Calculated properties

formula & symmetry & functional & result \\
\hline
C12H14N6O & Cc & r2SCAN+rVV10 & stiffness coefficient c11 22.1 GPa; stiffness coefficient c12 4.5 GPa; stiffness coefficient c13 7.7 GPa; stiffness coefficient c22 19.4 GPa; stiffness coefficient c23 9.5 GPa; stiffness coefficient c33 20.4 GPa \\
Y₂CuSi₃ & #191 & r2SCAN meta-GGA & stiffness coefficient c11 244 GPa; stiffness coefficient c12 76.5 GPa; stiffness coefficient c13 48.0 GPa; stiffness coefficient c33 154 GPa; stiffness coefficient c44 74.3 GPa \\
C₄H₁₀O & #1 & r2SCAN+rVV10 & stiffness coefficient c45 0.7 GPa; stiffness coefficient c46 -1.7 GPa; stiffness coefficient c56 -4.2 GPa \\
Ta₃Sb(PO₄)₆ & #146 & r2SCAN meta-GGA & stiffness coefficient c11 101 GPa; stiffness coefficient c12 38.1 GPa; stiffness coefficient c13 40.1 GPa; stiffness coefficient c33 70.6 GPa; stiffness coefficient c44 47.2 GPa; stiffness coefficient c14 -16.6 GPa \\
Ba₈MgAu₄ & #12 & r2SCAN meta-GGA & stiffness coefficient c46 1.5 GPa \\
LaMnN₂ & #1 & r2SCAN meta-GGA & stiffness coefficient c45 2.9 GPa; stiffness coefficient c46 2.5 GPa; stiffness coefficient c56 0.9 GPa \\
Ag₅SF₂ & #8 & r2SCAN meta-GGA & stiffness coefficient c11 119 GPa; stiffness coefficient c12 65.3 GPa; stiffness coefficient c13 71.0 GPa; stiffness coefficient c22 72.9 GPa; stiffness coefficient c23 67.0 GPa; stiffness coefficient c33 96.3 GPa \\
BaIr4Se8 & C2/m & r2SCAN meta-GGA & stiffness coefficient c44 46.4 GPa; stiffness coefficient c55 59.2 GPa; stiffness coefficient c66 51.3 GPa; stiffness coefficient c15 3.4 GPa; stiffness coefficient c25 8.3 GPa; stiffness coefficient c35 -3.6 GPa \\